First-principles data

TlInS2 [Fd-3m]
functional: derived from perturbation theory for the dielectric response (r2SCAN)
largest principal refractive index: 3.34
average Born effective charge of In: 4.49 e

PdP4S5 [Cm]
functional: derived from perturbation theory for the dielectric response (r2SCAN)
largest principal refractive index: 2.79
average Born effective charge of Pd: -2.10 e